Calculated properties

ZrAl3-type Pd3Tl (I4/mmm) / r2SCAN / mean Bader basin volume (Pd) 16.3 Å³ / mean Bader basin volume (Tl) 17.3 Å³
Br2 Zn1 (I4_1/acd, No. 142), calculated at 300 K / r2SCAN+rVV10 / frequency below which heat is carried (50%) 20 cm-1 / frequency below which heat is carried (90%) 53 cm-1
Hf2 V1 W1 (Fm-3m, No. 225) / PBEsol+SOC / magnetic moment 0.7 μB/atom
In6 O12 Re1 (R-3, No. 148) / r2SCAN / log moment slope with log volume -0.02 / hydrostatic bulk modulus 170 GPa
Ba4 Cu3 O9 Sn1 (Pm-3n, No. 223) / r2SCAN+U / electrons per atom (filled shells, Sn 5p) 0.9 / band centre from the valence band top (filled shells, Sn 5p) -4.46 eV / electrons per atom (filled shells, O 2p) 5.3 / band centre from the valence band top (filled shells, O 2p) -2.13 eV
SnTe5 (P2/m), (001) surface / r2SCAN+rVV10 / work function 4.7 eV
Ag1 In1 La6 Zn4 (I4/mmm, No. 139), -2.4% uniaxial strain parallel to [001] / r2SCAN / lowest optical phonon at the zone centre (negative if imaginary) 25.20 cm⁻¹
Cu1 S6 Tl2 (C2/c, No. 15) / r2SCAN+rVV10 / mean Bader charge (Tl) 0.64 e / mean Bader charge (Cu) 0.59 e / mean Bader charge (S) -0.31 e
Nb2 S3 Te1 (Pm, No. 6) / r2SCAN+rVV10 / field gradient Vzz (Te) -15.0 ×10²¹ V/m² / field gradient's asymmetry (Te) 0.94
YbScRh2Te2 (P-4m2) / r2SCAN / volume 22 Å³/atom
Al1 In1 P2 (P-4m2, No. 115) / HSE06 / volume 23 Å³/atom
gold(111) on a Ba2Bi2O5(100) substrate / r2SCAN+rVV10 with HSE06 band edges (remark: this method failed a lab check: a barrier's change between two metals on one substrate) / electron barrier 1.03 eV / hole barrier 1.69 eV
Ba4 C2 Cu1 Na1 O10 (I-42m, No. 121), conduction electrons / HSE06+SOC / Seebeck coefficient at 600 K (doping 1e+18 per cm³) -639 μV/K / Seebeck coefficient at 600 K (doping 1e+19 per cm³) -440 μV/K / Seebeck coefficient at 600 K (doping 1e+20 per cm³) -242 μV/K / Seebeck coefficient at 600 K (doping 1e+21 per cm³) -60 μV/K
Ba4AgAuO (Cmcm) / r2SCAN / mean Bader basin volume (Ba) 31.9 Å³ / mean Bader basin volume (Ag) 49.9 Å³ / mean Bader basin volume (Au) 49.8 Å³ / mean Bader basin volume (O) 17.2 Å³
Ba2 Mg6 Si2 Sn1 (Cm, No. 8) / PBEsol / formation energy -0.3 eV/atom
brannerite-type MgV2O6 (C2/m, No. 12) / r2SCANh / calculated least direct gap 3.96 eV